Calculated properties

Q: What does DFT-PBEsol give for tetragonal ZrHf2NbN4 (space group P4/mmm)?
A: The volume of the unit cell is 90.29 Å³ and the number of formula units Z is 1.

Task: estimate the DFT-r2SCAN result for Y2CdGe2 (space group P4/mbm).
Answer: volume of the unit cell 223.5 Å³, number of formula units Z 2 and volume per atom 22.35 Å³

Q: What does DFT-PBEsol give for monoclinic TiWCoAl6 (space group P2)?
A: The volume of the unit cell (9 atoms) is 132.4 Å³ and the volume per atom is 14.72 Å³.

Task: estimate the DFT-r2SCAN result for TiGe3O8 (space group Immm).
Answer: volume of the unit cell (Z = 2) 230.5 Å³

Q: What does DFT-HSE06 give for trigonal GeO2 (space group P-31m)?
A: The volume of the unit cell is 81.81 Å³, the number of formula units Z is 3 and the volume per atom is 9.090 Å³.

Task: estimate the DFT-r2SCAN result for orthorhombic Li5BiO (space group Cmcm).
Answer: volume of the unit cell (Z = 4) 455.3 Å³

Task: estimate the DFT-r2SCAN result for monoclinic BeIn2SiS4 (space group P2/c).
Answer: volume of the unit cell (16 atoms) 381.0 Å³

Q: What does PET-OMAD-S (machine-learned potential) give for tetragonal CaAu4Pt2 (space group I4/mmm)?
A: The volume of the unit cell is 253.1 Å³ and the number of atoms in the cell is 14.

Task: estimate the TM result for tetragonal W2RuNi (space group P4/mmm).
Answer: volume of the unit cell 55.61 Å³ and number of atoms in the cell 4

Q: What does rev-vdW-DF2 give for Pb (space group Fm-3m)?
A: The volume of the unit cell is 124.6 Å³, the number of atoms in the cell is 4 and the volume per atom is 31.16 Å³.

Q: What does DFT-PBEsol give for tetragonal Ni4Cu (space group I4/m)?
A: The volume of the unit cell is 105.4 Å³ and the number of atoms in the cell is 10.

Task: estimate the DFT-r2SCAN result for Ni8ZnP2 (space group P-1).
Answer: volume of the unit cell 120.2 Å³, number of formula units Z 1 and volume per atom 10.93 Å³

Task: estimate the DFT-PBE result for Lu (space group P63/mmc).
Answer: volume of the unit cell (2 atoms) 57.94 Å³

Task: estimate the r2SCAN+U result for BaCuOsO5 (space group C2/c).
Answer: volume of the unit cell 438.7 Å³ and number of atoms in the cell 32

Task: estimate the DFT-r2SCAN result for rhombohedral Hf2BBi2 (space group R-3m).
Answer: volume of the unit cell (hexagonal axes, 15 atoms) 359.5 Å³

Q: What does r2SCAN+rVV10 give for NbPtS2Te2 (space group P2/m) (remark: doubtful: it relaxed to a cell whose proportions differ from the given one's by over 8%)?
A: The volume of the unit cell is 145.7 Å³ and the number of formula units Z is 1.

Q: What does BEEF-vdW give for tetragonal MoRu8 (space group I4/mmm)?
A: The volume of the unit cell is 255.2 Å³ and the number of formula units Z is 2.

Q: What does DFT-r2SCAN give for rhombohedral RbBiF4 (space group R-3m)?
A: The volume of the unit cell (hexagonal axes, 18 atoms) is 329.0 Å³.

Task: estimate the r2SCAN+rVV10 result for SrHg3 (space group P63/mmc).
Answer: volume of the unit cell (8 atoms) 210.9 Å³

Q: What does DFT-r2SCAN give for cubic Zr6AuSn (space group Pm-3)?
A: The volume of the unit cell (8 atoms) is 172.2 Å³.

Q: What does MACE-MPA-0 (machine-learned potential) give for tetragonal CrN (space group I4/mmm)?
A: The volume of the unit cell (4 atoms) is 34.61 Å³.

Q: What does rev-vdW-DF2 give for monoclinic BaThS4 (space group P21)?
A: The volume of the unit cell is 291.5 Å³ and the number of formula units Z is 2.

Q: What does PET-OMATPES (a learned potential that was trained on r2SCAN), at its own relaxed structure and not DFT's give for Heusler Co2TiAl (space group Fm-3m)?
A: The volume of the unit cell is 195.4 Å³, the number of atoms in the cell is 16 and the volume per atom is 12.21 Å³.

Task: estimate the GFN1-xTB (tight binding) result for orthorhombic MoW3S8 (space group Imm2).
Answer: volume of the unit cell 411.9 Å³, number of formula units Z 2 and volume per atom 17.16 Å³